Computed values

Ti2TaMo6 [C2/m] was studied in r2SCAN meta-GGA, where its conventional cell volume equals 287.1 Å³ and its number of formula units Z equals 2.
Be3Rb2S4 [Ibam, orthorhombic] was studied in r2SCAN meta-GGA, where its conventional cell volume (Z = 4) equals 721.4 Å³ and its volume per atom equals 20.04 Å³.
Ra2FrSbBr2 [P-3m1, trigonal] was studied in r2SCAN+rVV10, where its conventional cell volume (Z = 1) equals 242.6 Å³.
AlSr2SbO6 [Fm-3m, cubic] was studied in HSE06 hybrid DFT, where its conventional cell volume equals 467.2 Å³ and its number of atoms in the cell equals 40.
MgLaAuAl [F-43m] was studied in PET-OMat-S (machine-learned potential), where its conventional cell volume equals 370.3 Å³ and its number of formula units Z equals 4.
TiSnO3 [R-3c, rhombohedral] was studied in DFT (PBEsol), where its conventional cell volume (hexagonal axes, 30 atoms) equals 354.5 Å³.
Within DFT (PBEsol), In2Zr [I4_1/amd, tetragonal] is found to have a conventional cell volume (24 atoms) of 517.4 Å³ and a volume per atom of 21.56 Å³.
Zn3Ag3PdCo2Sc3 [Imm2, orthorhombic] was studied in HSE06 hybrid DFT (remark: doubtful), where its conventional cell volume equals 398.0 Å³, its number of atoms in the cell equals 24 and its volume per atom equals 16.58 Å³.